CuAg2Zn (space group P4mm) by DFT (r2SCAN) → Cu–Zn nearest-neighbor distance 2.50 angstrom, Cu–Ag nearest-neighbor distance 2.70 angstrom, Ag–Zn nearest-neighbor distance 2.74 angstrom